DFT results

Al₂Y₄O₉ (space group P2₁/c, No. 14), missing Al atom (v_Al), site 4e at 0.22 0.18 0.63, in the growth that favours it most / r²SCAN with HSE06 band edges (remark: further charges may be stable) / formation energy with Fermi level in mid gap 3.04 eV
CaSiF₆ (space group Fm3̄m, No. 225) / DFT-PBEsol / volume 15.2 Å³/atom
Fe₆La₄O₁₅ (221̄) surface (space group Cm, No. 8) / DFT-r2SCAN (remark: may be polar) / surface energy 1.11 J/m2
InSc₄N₃ (space group P6₃/mmc, No. 194) / DFT-r2SCAN / rms displacement along one axis at 298 K (Sc) 0.059 Å / rms displacement along one axis at 298 K (In) 0.086 Å / rms displacement along one axis at 298 K (N) 0.064 Å
TiSi (space group Cmcm, No. 63) / DFT-r2SCAN / resistivity at 300 K 17.0 μΩ cm [measured: TiSi (orthorhombic, Pnma): resistivity = 63 μΩ cm]
Zn₂OS (space group I4̄2d, No. 122), vanadium-for-Zn substitution / r²SCAN with HSE06 band edges / zero phonon line (electron capture at charge +2) 1.67 eV / relaxation energy (electron capture at charge +2) 0.66 eV / mean phonon energy (electron capture at charge +2) 66 meV / lower bound on the Huang Rhys factor (electron capture at charge +2) 10.1 / classical barrier to nonradiative capture (electron capture at charge +2) 0.38 eV / emission peak if radiative (electron capture at charge +2) 1.01 eV
monoclinic ZrO₂, F-La pair (Fᵢ–La_Zr) / PBE0 (remark: the host may rearrange around La_Zr–F_i(0)) / transition level above valence band (0/-2) 2.37 eV
CoCaF₅ (space group C2/m, No. 12) / r²SCAN+U / shear modulus 29.4 GPa / Young's modulus 72.9 GPa / Poisson ratio 0.24 / density 3.17 g/cm³ / hydrostatic bulk modulus 37.8 GPa / universal anisotropy index 7.2
AgAs2 (space group P21/c), holes / HSE06 with spin–orbit coupling / highest power factor over relaxation time (with a coefficient of at least 100 microvolt per K, 300 K) 20 ×10¹⁰ W/(m K² s)
Hg₀.₁₂₅Cd₀.₈₇₅S₀.₅₆₂₅Te₀.₄₃₇₅/HgₓCd₁₋ₓSe (x = 0.375) heterojunction, (110) orientation, at the in-plane lattice constant of ZnTe / HSE06 with spin–orbit coupling / electron barrier from the first layer into the second -0.510 eV / hole barrier from the first layer into the second 0.092 eV / computed first layer's gap 1.118 eV / computed second layer's gap 0.700 eV
TcRaF₆ (space group R3̄m, No. 166) / DFT-r2SCAN / field gradient Vzz (Ra) 25.6 ×10²¹ V/m² / field gradient's asymmetry (Ra) 0.00 / field gradient Vzz (Tc) -3.28 ×10²¹ V/m² / field gradient's asymmetry (Tc) 0.00 / quadrupole coupling size (Tc) 10.2 MHz / highest NQR line (Tc) 1.71 MHz
Al₄P₆S₁₈ (space group C2, No. 5) / r²SCAN+rVV10 / energy above hull 0.0 meV/atom / cohesive energy 3.90 eV/atom / density 2.52 g/cm³
Zn₃Zr₂ (space group Fdd2, No. 43) / DFT-r2SCAN / field gradient Vzz (Zr) 1.56 ×10²¹ V/m² / field gradient's asymmetry (Zr) 0.41 / quadrupole coupling size (Zr) 6.63 MHz / highest NQR line (Zr) 1.93 MHz
monazite-type CrPbO₄ (120) surface, no spin / r²SCAN+rVV10 / surface energy 0.43 J/m2
WTa₁₂O₃₃ (space group C2, No. 5) / DFT-r2SCAN / elastic constant (C11) 334 GPa / elastic constant (C12) 130 GPa / elastic constant (C13) 89.9 GPa / elastic constant (C22) 365 GPa / elastic constant (C23) 115 GPa / elastic constant (C33) 344 GPa
ScFeF₆ (space group R3̄, No. 148) / r²SCAN+U / volume 14.0 Å³/atom
Ti₄Ba₂O₉F₂ (space group C2/m, No. 12), O interstitial (Oᵢ), in the growth that favours it most / r²SCAN with HSE06 band edges (remark: further charges may be stable) / formation energy with Fermi level at valence band top (charge +2) 0.26 eV / formation energy with Fermi level at valence band top (charge 0) 1.97 eV / formation energy with Fermi level at valence band top (charge -1) 4.79 eV / formation energy with Fermi level at valence band top (charge -2) 6.99 eV
Ba₄SiSb₄ (space group P4₂/nmc, No. 137) / r²SCAN+rVV10 / band centre from the valence band top (filled shells, Sb 5p) -1.48 eV
PbSi₄C₅ (space group I4̄, No. 82) / DFT-PBEsol / bulk modulus 194 GPa
Ga₂AgAsSe₂ (space group I4̄m2, No. 119), O-for-As substitution (O_As) / r²SCAN+rVV10 with HSE06 band edges / transition level above valence band (+1/-1) 0.59 eV / transition level below conduction band (+1/-1) 0.33 eV
Pt₄Si₃Ge (space group Pm, No. 6) / PET-OMAD-S (machine-learned potential) / formation energy -0.68 eV/atom
Rh₂WMg (space group P4/mmm, No. 123) / DFT-PBEsol / lowest optical phonon at the zone centre (negative if imaginary) 136.5 cm⁻¹
Ag₂RhBa₃ (space group Pnma, No. 62) / DFT-r2SCAN / plasma frequency 1.71 eV / rms Fermi velocity 2.49 ×10⁵ m/s / resistivity times mean free path 44.2 ×10⁻¹⁶ Ω m² / lowest plasma frequency 1.61 eV / highest plasma frequency 1.83 eV / resistivity times mean free path along best axis 40.5 ×10⁻¹⁶ Ω m²
Sc4Ru2CuAl (space group R-3m) / DFT-r2SCAN / interband ε2 (3 eV) 12 / interband ε2 (5 eV) 9.2